{"formula": "InCuPd2", "sg": "No. 139", "xc": "r2SCAN", "volume [A^3/atom]": 15.2}
{"formula": "Pd2CaGe2", "sg": "No. 139", "xc": "r2SCAN", "volume [A^3/atom]": 18.8}
{"formula": "(Ta2O5)0.905(HfO2)0.095 glass", "xc": "r²SCAN+rVV10", "remark": "a learned potential made the glass; this method failed its lab check; its conductivities tend to be low", "Allen-Feldman thermal conductivity at 600 K [W m-1 K-1]": 0.799}
{"formula": "RbNCO", "sg": "R3m", "case": "on the lattice of KNCO", "xc": "PBEsol", "lowest optical phonon frequency at Γ (imaginary shown as negative) [cm⁻¹]": 145.3, "orientationally averaged electronic relative permittivity ε_r,∞": 2.240, "n_avg (long-wavelength limit, mean over directions)": 1.497, "birefringence (n_e − n_o)": 0.244}
{"formula": "In2Pd5Rh", "sg": "No. 55", "xc": "r2SCAN", "number of 4d electrons per rhodium atom in filled states": 8.4, "centre of gravity of the occupied Rh 4d states with respect to the Fermi energy [eV]": -1.89, "number of 4d electrons per palladium atom in filled states": 9.3, "centre of gravity of the occupied Pd 4d states with respect to the Fermi energy [eV]": -2.66, "number of 5s electrons per indium atom in filled states": 1.1, "centre of gravity of the occupied In 5s states with respect to the Fermi energy [eV]": -6.16}
{"formula": "Al2SrSi2O8", "sg": "No. 165", "xc": "r2SCAN", "11 component of the elastic stiffness tensor in Voigt notation [GPa]": 180, "12 component of the elastic stiffness tensor in Voigt notation [GPa]": 77.4, "13 component of the elastic stiffness tensor in Voigt notation [GPa]": 55.4, "33 component of the elastic stiffness tensor in Voigt notation [GPa]": 142, "44 component of the elastic stiffness tensor in Voigt notation [GPa]": 34.0, "14 component of the elastic stiffness tensor in Voigt notation [GPa]": 2.5}
{"formula": "Ba2MnTaO6", "sg": "I4/mmm", "case": "at 300 K", "xc": "r²SCAN+U", "phonon frequency below which 50% of the heat is carried for a grain size of 100 nm [cm⁻¹]": 105, "phonon frequency below which 90% of the heat is carried for a grain size of 100 nm [cm⁻¹]": 317}
{"formula": "Au2MgSrGe", "sg": "No. 44", "xc": "r2SCAN", "N(E_F) [per eV per atom]": 0.45}
{"formula": "SnInAu", "sg": "No. 216", "xc": "r2SCAN", "Drude plasma frequency [eV]": 6.75, "RMS Fermi velocity [×10⁵ m/s]": 11.7, "ρλ [×10⁻¹⁶ Ω m²]": 13.1}
{"formula": "CrTiB2", "sg": "No. 38", "xc": "r2SCAN", "ρλ along the worst axis [×10⁻¹⁶ Ω m²]": 43.4}
{"formula": "Bi3Te2Se2", "sg": "C2/m", "xc": "PBEsol", "volume [A^3/atom]": 32.3}
{"formula": "Hf7Ca2O16", "sg": "No. 148", "measured": "density 8.346 g/cm³ (powder)", "xc": "r2SCAN", "rigidity modulus [GPa]": 98.8, "Young's modulus of elasticity [GPa]": 254, "Poisson's ratio (μ)": 0.28, "ρ_calc [g/cm^3]": 8.64, "K [GPa]": 195, "universal anisotropic index": 0.22}
{"formula": "Zr2USe6", "sg": "No. 162", "xc": "r²SCAN+rVV10", "largest spin magnetic moment in an atom-centered sphere [μ_B]": 1.90}
{"formula": "Ga4Pt2YGd", "sg": "No. 38", "xc": "r2SCAN", "number of 5d electrons per gadolinium atom in filled states": 2.2, "centre of gravity of the occupied Gd 5d states with respect to the Fermi energy [eV]": -2.79, "number of 4f electrons per gadolinium atom in filled states": 7.1, "centre of gravity of the occupied Gd 4f states with respect to the Fermi energy [eV]": -5.20, "number of 4d electrons per yttrium atom in filled states": 2.1, "centre of gravity of the occupied Y 4d states with respect to the Fermi energy [eV]": -2.71}
{"formula": "K2PdO6H6", "sg": "No. 148", "measured": "density 3.18 g/cm³ (X-ray density, X-ray diffraction)", "xc": "r2SCAN", "rigidity modulus [GPa]": 18.1, "Young's modulus of elasticity [GPa]": 47.0, "Poisson's ratio (μ)": 0.30, "ρ_calc [g/cm^3]": 3.20, "K [GPa]": 38.5, "universal anisotropic index": 1.3}
{"formula": "SnHgAg2Te2S2", "sg": "No. 42", "xc": "r²SCAN+rVV10", "shortest Sn–S distance [Å]": 2.46, "shortest Ag–S distance [Å]": 2.51, "shortest Hg–S distance [Å]": 2.67, "shortest Sn–Te distance [Å]": 2.75}